First-principles data

Mg2Hf2Pt4SbAs3 in C2, #5; r²SCAN; volume of the conventional unit cell: 470.7 Å³; number of formula units Z: 2
cubic lead zirconate; r²SCAN; volume of the conventional unit cell: 72.07 Å³; number of formula units Z: 1
Ca2SiTe4 in P21/m, #11; HSE; volume of the conventional unit cell: 451.4 Å³; number of formula units Z: 2
aluminum nitride in F-43m, #216; WC; volume of the conventional unit cell (8 atoms): 84.48 Å³; volume per atom: 10.56 Å³
Hf3O in R-3c, #167; r²SCAN; volume of the conventional unit cell (hexagonal axes, Z = 6): 411.1 Å³
V3O5F in Pc, #7; r²SCAN+U+rVV10; volume of the conventional unit cell: 182.3 Å³; number of formula units Z: 2; volume per atom: 10.13 Å³
YCoTeO6 in P-31c, #163; r²SCAN+U; volume of the conventional unit cell: 213.1 Å³; number of formula units Z: 2; volume per atom: 11.84 Å³
Ag3ZrSe4 in Amm2, #38; GGA-PBEsol; volume of the conventional unit cell: 419.8 Å³; number of formula units Z: 2
Fe13Co3 in P4/mmm, #123; HSE; volume of the conventional unit cell (16 atoms): 193.2 Å³; volume per atom: 12.07 Å³
Hf2Zr3TaCu2 in I4mm; r²SCAN; volume of the conventional unit cell: 309.8 Å³; number of atoms in the cell: 16
BaMgB8 in Pmn21, #31; MACE-MPA-0 (machine-learned potential); volume of the conventional unit cell: 215.8 Å³; number of atoms in the cell: 20
Ca2HfSe4 in Fd-3m, #227; r²SCAN; volume of the conventional unit cell: 1620 Å³; number of atoms in the cell: 56; volume per atom: 28.92 Å³